{"compound": "cubic Sr₃CdO₄", "space_group": "Pm-3m, no. 221", "method": "r2SCANh", "unit cell volume [Å³]": 128.2, "number of atoms in the cell": 8}
{"compound": "Cu5S2Cl3", "space_group": "Cm", "method": "r2SCAN meta-GGA", "volume of the unit cell (Z = 2) [Å³]": 376.2}
{"compound": "AuH4WNTe4", "space_group": "I-4", "method": "SCAN+rVV10", "volume of the unit cell (Z = 2) [Å³]": 461.7, "volume per atom [Å³]": 20.99}
{"compound": "monoclinic TiNi₆Zn₅", "space_group": "P2/m, no. 10", "method": "r2SCAN meta-GGA", "volume of the unit cell [Å³]": 141.7, "number of formula units Z": 1}